lanthanum copper silicide (La3CuSi2) (Pnma) by r²SCAN → bandwidth of spin-wave excitations 514 meV
V-Mo-Rh compound V2MoRh (P4/mmm) by r²SCAN → bandwidth of spin-wave excitations 192 meV
VS2 (R-3m) by r²SCAN → bandwidth of spin-wave excitations 397 meV